- La2CF2 (space group R-3m, No. 166): vdW-DF-cx (remark: doubtful: it includes the strain energy of another functional's geometry) formation energy per atom -2.3 eV atom⁻¹
- BaSeO4 (space group Pnma): DFT (r2SCAN) formation energy per atom -1.9 eV atom⁻¹; vs measured: formation enthalpy -1146.4 kJ/mol (single crystal, 298.15 K)
- Sr4Fe4O11 (space group Cmmm, No. 65), at a temperature of 300 K: r2SCAN+U cubic-to-harmonic force ratio in percent at classical thermal displacements 17, four-phonon scattering as a percentage of all scattering of heat-carrying phonons 14, percentage of lattice thermal conductivity from wave-like tunnelling 18
- Bi3S4 (space group R-3m): r2SCAN+rVV10 formation energy per atom -0.3 eV atom⁻¹
- K2NaAlO3 (space group Cmme, No. 67), at a temperature of 300 K: DFT (r2SCAN) median mean free path (MFP) of heat-conducting phonons 10 nm, median heat-carrier speed 3.0 km s⁻¹, median τ_ph (heat carriers) 3.5 ps
- ThPo5 (space group Cmcm, No. 63): r2SCAN+D4 formation energy per atom -0.6 eV atom⁻¹
- CsAcPtO3 (space group C2/m, No. 12): DFT (r2SCAN) effective mass of electrons 0.40 m_0
- HfMnCoPt (space group Pmmm, No. 47), biaxially strained by +1% in the (001) plane: PBEsol+DMFT largest long-lived d-shell local moment in the paramagnetic state 3.183 Bohr magnetons, instantaneous d-shell moment (maximum over sites) 3.414 Bohr magnetons
- Na2Al2Sb3 (space group P21/c): DFT (r2SCAN) E_g (r2SCAN, no SOC) 0.99 eV
- RaLa2Mn2O7 (space group I4/mmm): r2SCAN+U real permittivity ε′ at 633 nm 1.4, imaginary part of the dielectric function at 633 nm 1.9
- V2RuB2 (space group P4/mbm, No. 127): DFT (r2SCAN) formation energy per atom -0.7 eV atom⁻¹
- BiTa3O9 (space group P2_1/m, No. 11), electrons as charge carriers: r2SCAN with spin–orbit coupling thermoelectric power at 900 K and a carrier density of 1e+18 cm⁻³ -794 uV/K, thermoelectric power at 900 K and a carrier density of 1e+19 cm⁻³ -596 uV/K, thermoelectric power at 900 K and a carrier density of 1e+20 cm⁻³ -398 uV/K, thermoelectric power at 900 K and a carrier density of 1e+21 cm⁻³ -203 uV/K
- Ba6O (space group R-3): r2SCAN+rVV10 density ρ 4.03 g/cm^3, E_hull (compound itself excluded from the hull) 41 meV/atom, cohesive energy 3.08 eV atom⁻¹, DOS(E_F) 0.72 per eV per atom
- RbInVBr6 (space group P-31c): hybrid DFT (HSE06) theoretical smallest direct gap 2.62 eV
- Ce6RuTe2 (space group P-62m, No. 189): r2SCAN+rVV10 volume per atom 28 A^3/atom
- high-temperature Ru2Ge3: DFT (r2SCAN) conduction-band density-of-states effective mass 3.7 m_0, CB effective density of states at 300 K 1.8e+20 per cm³, energy separation to the next conduction band 0.00 eV, effective hole mass 0.29 m_0, m_h* (DOS) 0.33 m_0, 300 K effective density of valence-band states N_V 4.7e+18 per cm³
- Fr3Rb2(O2)4 (space group C2/m, No. 12): r2SCAN+rVV10 density of states at the Fermi level 0.62 per eV per atom
- Sr2HoMoO6 (space group P2_1/c, No. 14): r2SCAN+U effective mass of electrons 1.20 m_0
- CsRbHfO3 (space group Cmcm): DFT (r2SCAN) energy separation between the two highest valence bands 0.00 eV
- ZrNiSi (space group Pnma, No. 62): DFT (r2SCAN) L* (CIELAB colour) 75, CIE a* 3, yellowness (b*) 0.00, chroma (C*_ab) 3
- half-Heusler TaCoSn (space group F-43m, No. 216), at a temperature of 300 K: DFT (r2SCAN) 50% thermal conductivity accumulation frequency 88 cm-1, 90% thermal conductivity accumulation frequency 152 cm-1
- LaHfSbO6 (space group P-31c, No. 163), at a temperature of 300 K: DFT (r2SCAN) median mean free path (MFP) of heat-conducting phonons 29 nm, median heat-carrier speed 2.6 km s⁻¹, median τ_ph (heat carriers) 10 ps
- Ba2PrSbO6 (space group R-3, No. 148), at a temperature of 300 K: DFT (r2SCAN) κ_lat 1.3 W/m·K, isotopically pure lattice thermal conductivity 1.3 W/m·K, κ_L at 100 nm grain size 1.3 W/m·K, lattice component of thermal diffusivity 0.60 mm²/s, volumetric heat capacity at constant volume 2.15 MJ/(m³ K), heat-capacity-weighted anharmonic linewidth (% of frequency) 4.8
- Ti4AgAu (space group P4/mmm): DFT (r2SCAN) unscreened plasma energy of the conduction electrons 3.67 eV, lowest bulk plasmon energy 12.25 eV, plasmonic FOM (−Re ε/Im ε) at 633 nm 0.05, solar energy absorption of an opaque layer 40 %, T_lum (film thickness 10 nm) 16 %, spectral extent of optical hyperbolicity 0.00 eV